* a-(HfO2)0.51(BaO)0.28(TiO2)0.21: r2SCAN+rVV10 (remark: a learned potential made the glass) harmonic vibrational heat capacity per unit mass at 100 K 0.147 J/(g K), harmonic vibrational heat capacity per unit mass at 150 K 0.208 J/(g K), harmonic vibrational heat capacity per unit mass at 200 K 0.256 J/(g K), harmonic vibrational heat capacity per unit mass at 250 K 0.290 J/(g K), harmonic vibrational heat capacity per unit mass at room temperature 0.316 J/(g K), harmonic vibrational heat capacity per unit mass at 400 K 0.348 J/(g K)
* amorphous Nb78Ge22: DFT-r2SCAN (remark: a learned potential made the glass) harmonic vibrational heat capacity per unit mass at 100 K 0.179 J/(g K), harmonic vibrational heat capacity per unit mass at 150 K 0.226 J/(g K), harmonic vibrational heat capacity per unit mass at 200 K 0.248 J/(g K), harmonic vibrational heat capacity per unit mass at 250 K 0.259 J/(g K), harmonic vibrational heat capacity per unit mass at room temperature 0.266 J/(g K), harmonic vibrational heat capacity per unit mass at 400 K 0.273 J/(g K)
* a-Si0.95B0.05O0.282N1.129: r2SCAN+rVV10 (remark: a learned potential made the glass) harmonic vibrational heat capacity per unit mass at 100 K 0.169 J/(g K), harmonic vibrational heat capacity per unit mass at 150 K 0.321 J/(g K), harmonic vibrational heat capacity per unit mass at 200 K 0.463 J/(g K), harmonic vibrational heat capacity per unit mass at 250 K 0.588 J/(g K), harmonic vibrational heat capacity per unit mass at room temperature 0.695 J/(g K), harmonic vibrational heat capacity per unit mass at 400 K 0.857 J/(g K)
* a-(SiO2)0.75(B2O3)0.138(Al2O3)0.113: r2SCAN+rVV10 (remark: a learned potential made the glass; the cells have voids) harmonic vibrational heat capacity per unit mass at 500 K 1.02 J/(g K), harmonic vibrational heat capacity per unit mass at 600 K 1.09 J/(g K)
* a-(Ta2O5)0.6(La2O3)0.24(Al2O3)0.16: r2SCAN+rVV10 (remark: a learned potential made the glass) harmonic vibrational heat capacity per unit mass at 100 K 0.138 J/(g K), harmonic vibrational heat capacity per unit mass at 150 K 0.202 J/(g K), harmonic vibrational heat capacity per unit mass at 200 K 0.252 J/(g K), harmonic vibrational heat capacity per unit mass at 250 K 0.290 J/(g K), harmonic vibrational heat capacity per unit mass at room temperature 0.319 J/(g K), harmonic vibrational heat capacity per unit mass at 400 K 0.357 J/(g K)
* Fe85.4Hf1.4B13.2 amorphous alloy: DFT-r2SCAN (remark: a learned potential made the glass) harmonic vibrational heat capacity per unit mass at 500 K 0.467 J/(g K), harmonic vibrational heat capacity per unit mass at 600 K 0.474 J/(g K)
* a-(HfO2)0.787(Y2O3)0.124(SrO)0.09: r2SCAN+rVV10 (remark: a learned potential made the glass) harmonic vibrational heat capacity per unit mass at 100 K 0.132 J/(g K), harmonic vibrational heat capacity per unit mass at 150 K 0.194 J/(g K), harmonic vibrational heat capacity per unit mass at 200 K 0.241 J/(g K), harmonic vibrational heat capacity per unit mass at 250 K 0.276 J/(g K), harmonic vibrational heat capacity per unit mass at room temperature 0.301 J/(g K), harmonic vibrational heat capacity per unit mass at 400 K 0.333 J/(g K)
* a-(SnO2)0.71(WO3)0.16(ZnO)0.13: r2SCAN+rVV10 (remark: a learned potential made the glass) harmonic vibrational heat capacity per unit mass at 100 K 0.158 J/(g K), harmonic vibrational heat capacity per unit mass at 150 K 0.233 J/(g K), harmonic vibrational heat capacity per unit mass at 200 K 0.290 J/(g K), harmonic vibrational heat capacity per unit mass at 250 K 0.334 J/(g K), harmonic vibrational heat capacity per unit mass at room temperature 0.366 J/(g K), harmonic vibrational heat capacity per unit mass at 400 K 0.409 J/(g K)